In2CoNiSb2 (R3m, no. 160), biaxially strained by +0.5% in the (10-10) plane | DFT-HSE06 | DOS near EF (about ±0.2 eV) 0.227 states/eV per atom | strain energy 0.466 meV atom⁻¹ | mean in-plane stress (negative in compression) 0.701 GPa
Zn8Si (I4/mmm, no. 139), lattice parameters set to Cu8Si values | DFT-r2SCAN (remark: doubtful: the k-mesh, or the interpolation on it, may be too coarse) | DOS near EF (about ±0.2 eV) 0.231 states/eV per atom
NaKSe (Cmme, no. 67), lattice parameters set to NaAgSe values | DFT-PBEsol | DOS near EF (about ±0.2 eV) 0.177 states/eV per atom
Sc3TaO (Pm-3m, no. 221) | DFT-r2SCAN | DOS near EF (about ±0.2 eV) 1.323 states/eV per atom | ħω_p (directional average) 3.429 eV | orientation-averaged ρλ product 9.605 10⁻¹⁶ Ω m²
PbZnTe2 (P4/mmm) | DFT-HSE06 | DOS near EF (about ±0.2 eV) 0.204 states/eV per atom | ⟨vF⟩ 7.232 10⁵ m/s
Ir2PdSi2(100) surface (P4/mbm, no. 127), slab thickness = 17.5 Å | DFT-PBEsol | DOS near EF (about ±0.2 eV) 0.421 states/eV per atom
CaLaRh2 (P4/mmm, no. 123) | DFT-r2SCAN (remark: doubtful) | DOS near EF (about ±0.2 eV) 0.506 states/eV per atom | ⟨vF⟩ 4.643 10⁵ m/s
ZrSi2-type hafnium digermanide, uniaxial [001] strain of +2% | DFT-HSE06 | DOS near EF (about ±0.2 eV) 0.262 states/eV per atom | strain energy 3.804 meV atom⁻¹ | uniaxial stress σ (positive in tension) 3.309 GPa